First-principles data

BeAl2SiN4 (I-42m) / DD-r2SCANH / theoretical VBM–CBM gap 5.72 eV
LaMgGeH (P4/nmm) / r2SCAN / small-sphere absorption in water over the 400–700 nm range 10 μm²/μm³ / small-sphere absorption in water over the 700–1350 nm range 2.7 μm²/μm³
ilmenite-type TiSnO3 (R-3), interstitial H / DD-RSH-CAM / ε(0/+1) − Ev 1.54 eV / ε(-1/0) − Ev 2.06 eV
vacancy-ordered double perovskite cesium hexachloroplatinate(IV) (Fm-3m), p-type transport / r2SCAN + spin-orbit coupling (remark: The holes are so heavy that they may hop rather than move in bands, which the calculation assumes) / largest ratio of power factor to scattering time at 300 K 6.9 ×10¹⁰ W/(m K² s) / largest ratio of power factor to scattering time at 600 K 5.1 ×10¹⁰ W/(m K² s) / largest ratio of power factor to scattering time at 900 K 4.3 ×10¹⁰ W/(m K² s)